DFT results

When C4H12Cl2PtS2 (P21/c) is calculated with HSE06+D3, the unit cell volume is 490.2 Å³ and the number of formula units Z is 2.
When hawleyite (cadmium sulphide) is calculated with PBE+D3(BJ), the volume of the unit cell is 204.6 Å³ and the number of formula units Z is 4.
When RbSnH (P21/m) is calculated with DFT (PBEsol), the volume of the unit cell is 174.8 Å³ and the number of formula units Z is 2.
We ran DFT (PBEsol) on tetragonal Sr2TiNbO6 (No. 123) and found that its volume of the conventional unit cell is 124.2 Å³, its number of atoms in the cell is 10 and its volume per atom is 12.42 Å³.
We ran r2SCAN+rVV10 on BaHgSe (P4/nmm) and found that its unit cell volume (6 atoms) is 193.8 Å³.
We ran Stillinger-Weber (force field) on CdZn3S3Te (Cm) and found that its unit-cell volume is 369.9 Å³, its number of atoms in the cell is 16 and its volume per atom is 23.12 Å³.
We ran r2SCAN meta-GGA on monoclinic Ta2WC3 (No. 12) and found that its cell volume V is 260.5 Å³, its number of formula units Z is 4 and its volume per atom is 10.86 Å³.
When Hg3Zn2S5 (Cm) is calculated with r2SCAN meta-GGA, the unit-cell volume (20 atoms) is 464.5 Å³.
We ran r2SCAN meta-GGA on monoclinic Fe2VSe4 (No. 12) and found that its unit-cell volume is 287.6 Å³ and its number of atoms in the cell is 14.
We ran r2SCAN meta-GGA on monoclinic Sr2Al2Ge2P (No. 12) and found that its unit cell volume is 339.9 Å³, its number of atoms in the cell is 14 and its volume per atom is 24.28 Å³.
We ran SevenNet-0 (machine-learned potential) on orthorhombic NbWPd2 (No. 47) and found that its conventional cell volume is 63.05 Å³ and its number of atoms in the cell is 4.
When tetragonal LiCo2Ge (No. 139) is calculated with r2SCAN meta-GGA, the unit-cell volume is 85.01 Å³ and the number of atoms in the cell is 8.